Simulation summary

Calculations on Ag1 Ga2 Sc1 in No. 123 with r²SCAN yield a unit cell volume of 70.00 Å³, a number of formula units Z of 1 and a volume per atom of 17.50 Å³.
Calculations on C₁₂H₂₀O₂ in No. 4 with r²SCAN+rVV10 yield a cell volume V (68 atoms) of 530.4 Å³.
With AM05, we obtain for Al1 Au1 Ti1 in No. 71 a unit cell volume (Z = 4) of 191.1 Å³ and a volume per atom of 15.93 Å³.
Calculations on Pb3CdS2Se2 in R3m with HSE yield a cell volume (hexagonal axes, 24 atoms) of 629.9 Å³.
With PET-OMAD-S (machine-learned potential), we obtain for Cd1 Mg1 Pt1 Sb1 in No. 216 a volume of the unit cell (Z = 4) of 311.8 Å³.
Calculations on In4 V5 in No. 139 with GGA-PBEsol yield a unit cell volume (18 atoms) of 297.2 Å³.
Calculations on Ni2 Se3 Sn1 in No. 164 with r²SCAN yield a unit-cell volume (Z = 2) of 228.9 Å³ and a volume per atom of 19.08 Å³.
Calculations on Cl2 Ni3 P2 in No. 12 with PET-OMat-S (machine-learned potential) yield a cell volume (14 atoms) of 212.0 Å³ and a volume per atom of 15.14 Å³.
Calculations on B2 C1 Co2 Gd1 in No. 139 with r²SCAN yield a conventional cell volume (12 atoms) of 130.6 Å³.
With GGA-PBEsol, we obtain for half-Heusler MgAuSn in No. 216 a unit cell volume (12 atoms) of 264.1 Å³.
Calculations on SnPbZr2O6 in Pmm2 with MACE-MPA-0 (machine-learned potential) yield a unit cell volume (10 atoms) of 151.8 Å³.
Calculations on F1 K1 Rb2 Te1 in No. 123 with SevenNet-l3i5 (machine-learned potential) yield a unit cell volume of 167.0 Å³ and a number of formula units Z of 1.